DFT results

SiP (R-3m) was studied in r²SCAN+rVV10, where its layer thickness between outermost nuclei equals 4.31 Å, its layer strain when freed equals 0.0 %, its layer spacing in the crystal equals 7.60 Å and its shortest contact between layers equals 3.87 Å.